Computed values

crystal  symmetry  system  method  result
Cu2HgSiS4  Pmn21  electrons  HSE06 with spin–orbit coupling  Seebeck coefficient at 900 K (doping 1e+18 per cm³) -467 μV/K; Seebeck coefficient at 900 K (doping 1e+19 per cm³) -274 μV/K; Seebeck coefficient at 900 K (doping 1e+20 per cm³) -120 μV/K
low-cristobalite AlO4P  -  electron carriers  r2SCAN with spin–orbit coupling  Seebeck coefficient at 900 K (doping 1e+18 per cm³) -559 μV/K; Seebeck coefficient at 900 K (doping 1e+19 per cm³) -362 μV/K; Seebeck coefficient at 900 K (doping 1e+20 per cm³) -176 μV/K
CaFe2O4-type CaGa2O4  -  free holes  HSE06 with spin–orbit coupling  Seebeck coefficient at 900 K (doping 1e+18 per cm³) 868 μV/K; Seebeck coefficient at 900 K (doping 1e+19 per cm³) 670 μV/K; Seebeck coefficient at 900 K (doping 1e+20 per cm³) 472 μV/K; Seebeck coefficient at 900 K (doping 1e+21 per cm³) 276 μV/K
BBiO3  No. 14  free holes  HSE06 with spin–orbit coupling  Seebeck coefficient at 900 K (doping 1e+18 per cm³) 672 μV/K; Seebeck coefficient at 900 K (doping 1e+19 per cm³) 474 μV/K; Seebeck coefficient at 900 K (doping 1e+20 per cm³) 281 μV/K; Seebeck coefficient at 900 K (doping 1e+21 per cm³) 120 μV/K
Li6Si2O7  P-421m  electrons  r2SCAN with spin–orbit coupling  Seebeck coefficient at 900 K (doping 1e+18 per cm³) -582 μV/K; Seebeck coefficient at 900 K (doping 1e+19 per cm³) -385 μV/K; Seebeck coefficient at 900 K (doping 1e+20 per cm³) -197 μV/K; Seebeck coefficient at 900 K (doping 1e+21 per cm³) -63 μV/K
CaTiO3  Cmcm  holes  HSE06 with spin–orbit coupling  Seebeck coefficient at 900 K (doping 1e+18 per cm³) 778 μV/K; Seebeck coefficient at 900 K (doping 1e+19 per cm³) 580 μV/K; Seebeck coefficient at 900 K (doping 1e+20 per cm³) 382 μV/K; Seebeck coefficient at 900 K (doping 1e+21 per cm³) 197 μV/K
Ag3Cu3P2S8  No. 1  free holes  r2SCAN with spin–orbit coupling  Seebeck coefficient at 900 K (doping 1e+18 per cm³) 707 μV/K; Seebeck coefficient at 900 K (doping 1e+19 per cm³) 510 μV/K; Seebeck coefficient at 900 K (doping 1e+20 per cm³) 318 μV/K; Seebeck coefficient at 900 K (doping 1e+21 per cm³) 158 μV/K
B2MgO4  No. 15  free holes  HSE06 with spin–orbit coupling  Seebeck coefficient at 900 K (doping 1e+18 per cm³) 865 μV/K; Seebeck coefficient at 900 K (doping 1e+19 per cm³) 666 μV/K; Seebeck coefficient at 900 K (doping 1e+20 per cm³) 468 μV/K; Seebeck coefficient at 900 K (doping 1e+21 per cm³) 269 μV/K